Calculated properties

SrCa3Rh (space group P-1), neutral vacancy on the calcium sublattice (V_Ca) (10-fold site), 30-atom simulation cell / GGA-PBEsol / DOS near E_F (about ±0.4 eV): 0.695 states/eV per atom
MgHgTe2 (space group P3m1), at p = 4 GPa / r²SCAN / wavenumber of the lowest-lying optical phonon at the Brillouin zone centre (negative if imaginary): 16.62 cm⁻¹